Computed values

V11Pt in Immm, (001) slab, 18.7 Å thin film / HSE / work function 4.85 eV
Ti5Al2 in C2/m, (401) surface / r²SCAN / work function 4.02 eV
L10 MnPd in P4/mmm, (211) surface / r²SCAN / work function 4.21 eV
Ni2AuCu8, (001) film, about 11 Å thick (on the ordered crystal's own axes), with Pt for the outermost Cu / BLYP / work function 4.70 eV
Zr6IrCu5 in Cmmm, (010) slab, 13.6 Å thin film / r²SCAN / work function 3.71 eV
SrPt3Ga6 in P21/m, (10-1) slab / r²SCAN / work function 3.43 eV
Y2ScIrGa3Ge2 in Amm2, (001) surface, ending in 2 Ga over Ir / r²SCAN / work function 4.56 eV
Fe3Co4Ge2 in P-3m1, (0001) slab, Ge termination above Co and Fe / r²SCAN / work function 4.93 eV
CaCuSb in P63/mmc, (0001) surface, ending in half a plane of Ca over CuSb / r²SCAN / work function 1.39 eV
La4AsS3 in I4/mmm, (100) slab, La4AsS3 termination above La4AsS3 / r2SCAN+rVV10 / work function 2.30 eV
AuSn2 in C2/c, (001) slab, 8.6 Å thin film / r2SCAN+SOC / work function 4.53 eV
MgAg3Zn4 in Immm, (114) surface, ending in MgAg3Zn4 over MgAg3Zn4 / r²SCAN / work function 4.44 eV
Co2Ga2Sn in P-3m1, (0001) slab, Ga termination above Co / r²SCAN / work function 4.81 eV
Ca2FeNi3Ge4 in P-4m2, (101) slab, a half layer of Ca termination above FeGe / r²SCAN / work function 3.12 eV
LaAu2Si2 in I4/mmm, (101) slab, Au termination above Si / r²SCAN / work function 4.81 eV
La2Al2Se, (11-20) film, about 9 Å thick (on the ordered crystal's own axes), with Lu for the outermost La / GGA-PBEsol / work function 4.00 eV
cubic Laves phase ThRu2, (111) slab, Ru termination above Th / r²SCAN / work function 3.40 eV
Ta2W5 in R-3m, (0001) slab, 6.4 Å thin film / HSE / work function 4.29 eV
L11 PtCu, (10-11) slab, Cu termination above Pt / r²SCAN / work function 4.88 eV
Ba2MnPd3Sb4 in P-4m2, (112) slab, PdSb termination above Ba2MnPdSb2 / r2SCAN+rVV10 / work function 3.85 eV
A15 Nb3Ga in Pm-3n, (111) slab / GGA-PBEsol / work function 3.92 eV
HfZr5In4 in P4/mmm, (110) surface, 4.4 Å film / r2SCAN+SOC / work function 3.94 eV
Ti2TaC3 in Immm, (130) slab / r²SCAN / work function 3.87 eV
La3B2N4 in Immm, (001) slab, La termination above 2 N / r²SCAN / work function 1.89 eV